When Ba2Pt6InAs (R-3m) is calculated with DFT (r2SCAN), the energy above the ground-state hull is 73 meV/atom, the cohesive energy is 5.06 eV atom⁻¹, the DOS at the Fermi level is 0.48 per eV per atom, the bare Sommerfeld coefficient is 11.4 mJ/(mol K²), the ρ is 11.76 g/cm3 and the spin-orbit-corrected formation energy per atom is -0.677 eV atom⁻¹.
When Ti2CuAl3 (Cmmm) is calculated with PBEsol+DMFT, the electronic heat capacity coefficient is 9.396 mJ/(mol K²).
When NbW2Pt2Al4 (C222) (at 4 GPa) is calculated with PBEsol+DMFT, the electronic heat capacity coefficient is 13.527 mJ/(mol K²).
We ran DFT (r2SCAN) on LaNi3Si2 (P63/mmc) and found that its energy above the ground-state hull is 29 meV/atom, its cohesive energy is 5.22 eV atom⁻¹, its DOS at the Fermi level is 0.60 per eV per atom, its bare Sommerfeld coefficient is 8.52 mJ/(mol K²) and its ρ is 6.67 g/cm3.
When Mo3Pt3Co2 (Pmm2) (+4.5% shear strain between [001] and [100]) is calculated with PBEsol+DMFT, the electronic heat capacity coefficient is 45.664 mJ/(mol K²).
When CoPt2Ni (I4/mmm) is calculated with PBEsol+DMFT, the electronic heat capacity coefficient is 64.48 mJ/(mol K²).
We ran DFT (r2SCAN) on Ni2VGa (P4/mmm) and found that its energy above the ground-state hull is 55 meV/atom, its cohesive energy is 4.47 eV atom⁻¹, its DOS at the Fermi level is 0.48 per eV per atom, its bare Sommerfeld coefficient is 4.56 mJ/(mol K²) and its ρ is 8.21 g/cm3.
We ran PBEsol+DMFT on Pd3C (P6322) and found that its electronic heat capacity coefficient is 3.568 mJ/(mol K²).